Within r²SCAN+rVV10, Mg2TeI2 in #166 is found to have a volume of the conventional unit cell (hexagonal axes) of 464.7 Å³, a number of formula units Z of 3 and a volume per atom of 30.98 Å³.
Ce4UO10 in #87 was studied in r²SCAN+U, where its volume of the conventional unit cell (30 atoms) equals 405.3 Å³ and its volume per atom equals 13.51 Å³.
Within HSE06+D3, Sb2O3 in Fd-3m is found to have a volume of the conventional unit cell of 1322 Å³, a number of formula units Z of 16 and a volume per atom of 16.52 Å³.
Within r²SCAN, Ca3FeO4 in Cm is found to have a volume of the conventional unit cell of 815.4 Å³, a number of formula units Z of 8 and a volume per atom of 12.74 Å³.
Within r²SCAN+SOC, In2GaNAs2 in #156 is found to have a volume of the conventional unit cell of 131.5 Å³ and a number of formula units Z of 1.
Within HSE06, In3AlN4 in #160 is found to have a volume of the conventional unit cell (hexagonal axes) of 340.0 Å³ and a number of formula units Z of 3.
Within rVV10, PCl2Br in #1 is found to have a volume of the conventional unit cell of 120.0 Å³, a number of formula units Z of 1 and a volume per atom of 29.99 Å³.
TiVSiGe in #25 was studied in PBEsol, where its volume of the conventional unit cell equals 114.6 Å³ and its number of formula units Z equals 2.
Fe3Pt in #223 was studied in BEEF-vdW, where its volume of the conventional unit cell equals 107.8 Å³ and its number of atoms in the cell equals 8.
Within PBEsol, Ru3CuAl4 in #47 is found to have a volume of the conventional unit cell (Z = 1) of 104.6 Å³ and a volume per atom of 13.08 Å³.
Within rev-vdW-DF2, Hf2VS4Te2 in #12 is found to have a volume of the conventional unit cell (18 atoms) of 438.0 Å³.
MgZn2O3 in #156 was studied in MACE-MPA-0 (machine-learned potential), where its volume of the conventional unit cell equals 74.12 Å³ and its number of atoms in the cell equals 6.
Within r²SCAN+rVV10, Y2Zr3Ge4 in #14 is found to have a volume of the conventional unit cell (Z = 2) of 373.7 Å³.
Ca2Ti5O12 in #2 was studied in r²SCAN, where its volume of the conventional unit cell (19 atoms) equals 209.6 Å³ and its volume per atom equals 11.03 Å³.
Within r²SCAN, CsMg4Al8P3Te12 in I-4 is found to have a volume of the conventional unit cell (Z = 2) of 1720 Å³.
LiMgPt2 in Imm2 was studied in r²SCAN, where its volume of the conventional unit cell (8 atoms) equals 118.0 Å³.
Ga4AlNAs4 in R3m was studied in GFN1-xTB (tight binding), where its volume of the conventional unit cell (hexagonal axes, 30 atoms) equals 637.6 Å³ and its volume per atom equals 21.25 Å³.
GaAl3BAs5 in R3m was studied in GFN1-xTB (tight binding), where its volume of the conventional unit cell (hexagonal axes, 30 atoms) equals 612.3 Å³ and its volume per atom equals 20.41 Å³.
Within r²SCAN, ZrTc2 in I41/amd is found to have a volume of the conventional unit cell (Z = 4) of 204.0 Å³ and a volume per atom of 17.00 Å³.
Within PBE, PbTiO3 in #38 is found to have a volume of the conventional unit cell (10 atoms) of 130.4 Å³.
Within PBE, ordered Sn1.5Ge1.5P4 in #166 is found to have a volume of the conventional unit cell (hexagonal axes) of 932.2 Å³ and a number of atoms in the cell of 42.
Within PBE+U, EuInGa2 in #141 is found to have a volume of the conventional unit cell of 799.7 Å³ and a number of formula units Z of 8.
LiInSe2 in #160 was studied in PBE, where its volume of the conventional unit cell (hexagonal axes) equals 324.3 Å³, its number of formula units Z equals 3 and its volume per atom equals 27.02 Å³.
KTlCa2Br6 in #146 was studied in PET-OMAD-S (machine-learned potential), where its volume of the conventional unit cell (hexagonal axes) equals 1018 Å³ and its number of formula units Z equals 3.
Within PBE, rock-salt CaTe in #225 is found to have a volume of the conventional unit cell of 262.1 Å³, a number of formula units Z of 4 and a volume per atom of 32.76 Å³.
CuInSi2O6 in #15 was studied in PBE, where its volume of the conventional unit cell equals 594.8 Å³ and its number of atoms in the cell equals 40.
InGaAl3As5 in #44 was studied in PBEsol, where its volume of the conventional unit cell (20 atoms) equals 475.7 Å³ and its volume per atom equals 23.79 Å³.
FeCoNi in Imm2 was studied in PET-OMat-S (machine-learned potential), where its volume of the conventional unit cell (6 atoms) equals 66.55 Å³.
CrTiCoSi in F-43m was studied in PBEsol, where its volume of the conventional unit cell (16 atoms) equals 187.7 Å³.
Pd3Ag2Sn in #10 was studied in r²SCAN, where its volume of the conventional unit cell (Z = 2) equals 198.3 Å³ and its volume per atom equals 16.52 Å³.
CsScS2 in #194 was studied in r²SCAN, where its volume of the conventional unit cell equals 207.1 Å³ and its number of formula units Z equals 2.
Within PW91, MgScGaSnN4 in #6 is found to have a volume of the conventional unit cell (Z = 1) of 111.8 Å³.